Simulation summary

crystal	space group	system	theory	remark	r2SCAN dissociative adsorption energy of H2S (adjacent fragments) [eV]
intermetallic Tb5Pd2Bi	#140	(001) facet	DFT (r2SCAN)	on the Bi side of (001), S next to Tb, H to Pd and Tb	-2.35